Calculated properties

Formula	Functional	Result
NbAs(101) (I4_1md)/ZrO2(111) (Fm-3m)	r²SCAN+rVV10	shortest distance across 2.05 Å; interface dipole 0.441 eV
P63/mmc Dy(0001) on Fm-3m SrF2(111)	r²SCAN+rVV10	shortest distance across 2.32 Å; interface dipole 1.74 eV
P-31m Ta2N(11-2-1) on I4/mmm SrO2(001)	r²SCAN+rVV10	shortest distance across 1.88 Å; interface dipole 0.41 eV
HfN(100) (Fm-3m)/CaBr2(100) (Pnnm)	r²SCAN+rVV10	shortest distance across 2.83 Å; interface dipole -1.55 eV
TaN(11-20) (P-62m)/BaTiO3(100) (Amm2)	r²SCAN+rVV10	shortest distance across 1.88 Å
SiC2N4(100) (Pn-3m)/InGaSb2(100) (P-4m2) [zincblende (110)]	r²SCAN+rVV10	shortest distance across 1.89 Å
Pd3S(110) (Cmcm)/Ag2GeO3(011) (P2_12_12_1)	r²SCAN+rVV10	shortest distance across 2.08 Å; interface dipole 0.51 eV
ScRh3(100) (Pm-3m)/WO3(001) (P4/nmm)	r²SCAN+rVV10	shortest distance across 2.10 Å; interface dipole -1.49 eV
TaN(100) (Fm-3m)/CdSe(10-10) (P6_3mc)	r²SCAN+rVV10	shortest distance across 2.67 Å; interface dipole -1.80 eV
BiS2(10-1) (C2/m)/MgSiAs2(001) (I-42d)	r²SCAN+rVV10	shortest distance across 2.16 Å
YNiBi(110) (F-43m)/C(110) (Fd-3m)	r²SCAN+rVV10	shortest distance across 2.06 Å
NbN(100) (Fm-3m)/Si3Ge(112) (P-4m2) [diamond structure (110)]	r²SCAN+rVV10	shortest distance across 2.61 Å; interface dipole -2.06 eV
BiAlO3(11-20) (R3c)/Ga2AsP(112) (P-4m2) [zincblende (110)]	r²SCAN+rVV10	shortest distance across 1.89 Å
Au(111) (Fm-3m)/BaSiN2(010) (Cmce)	r²SCAN+rVV10	shortest distance across 3.31 Å; interface dipole 3.38 eV
Pd(100) (Fm-3m)/TiO2(112) (I4_1/amd)	r²SCAN+rVV10	shortest distance across 2.04 Å; interface dipole -0.435 eV
Ag(100) (Fm-3m)/Mg3NF3(100) (Pm-3m)	r²SCAN+rVV10	shortest distance across 2.45 Å; interface dipole 1.28 eV
Pnma Pd3B(010) on Pnma LaInO3(110)	r²SCAN+rVV10	shortest distance across 2.12 Å; interface dipole 1.12 eV
Ag(100) (Fm-3m)/Nd2O2Se(0001) (P-3m1)	r²SCAN+rVV10	shortest distance across 2.37 Å; interface dipole 0.881 eV
P63/mmc Tm(0001) on R-3m RbHoO2(0001)	r²SCAN+rVV10	shortest distance across 4.62 Å; interface dipole 2.04 eV
TaO2(100) (P4_2/mnm)/Bi4Si3O12(110) (I-43d)	r²SCAN+rVV10	shortest distance across 1.92 Å
Pm-3m TaIr3(111) on R-3c Al2O3(0001)	r²SCAN+rVV10	shortest distance across 2.34 Å; interface dipole 1.95 eV